r2SCAN meta-GGA predicts that Ba2Ga3Ge5 (P-4m2) has a Ga–Ge nearest-neighbor distance of 2.62 Å, a distance between nearest germanium atoms of 2.66 Å, a distance between nearest gallium atoms of 2.71 Å and a Ba–Ga nearest-neighbor distance of 3.44 Å.

r2SCAN meta-GGA gives Fe3Ni3Pt2 (Pmmm) a Fe–Ni nearest-neighbor distance of 2.57 Å, a distance between nearest nickel atoms of 2.58 Å, a Ni–Pt nearest-neighbor distance of 2.59 Å and a distance between nearest iron atoms of 2.60 Å.